Simulation summary

DFT (r2SCAN) gives SrBiO2Br (Cmcm) a CV at 50 K of 41.0 J/(mol K), a CV at 100 K of 69.0 J/(mol K), a CV at 200 K of 97.5 J/(mol K), a CV at 298 K of 109.5 J/(mol K), a CV at 600 K of 120.5 J/(mol K) and a CV at 1000 K of 123.0 J/(mol K).
DFT (r2SCAN) predicts that ZrTi2In4 (I4/mmm) has an E_above_hull of 70 meV atom⁻¹, a cohesive energy of 3.77 eV/atom, a total DOS at the Fermi energy of 0.68 per eV per atom, a band-structure Sommerfeld coefficient γ_band of 11.20 mJ/(mol K²) and a density of 7.36 g/cm3.
DFT (r2SCAN) gives CaMgAuAl (C2/m) an E_above_hull of 22 meV atom⁻¹, a cohesive energy of 3.27 eV/atom, a total DOS at the Fermi energy of 0.39 per eV per atom, a band-structure Sommerfeld coefficient γ_band of 3.64 mJ/(mol K²), a density of 5.45 g/cm3 and a heat of formation with spin-orbit effects included of -0.587 eV/atom.
DFT (r2SCAN) predicts that Ba₃Rh₂HfO₉ (P3̄m1) has a CV at 50 K of 61 J/(mol K), a CV at 100 K of 156 J/(mol K), a CV at 200 K of 266 J/(mol K), a CV at 298 K of 312 J/(mol K), a CV at 600 K of 356 J/(mol K) and a CV at 1000 K of 368 J/(mol K).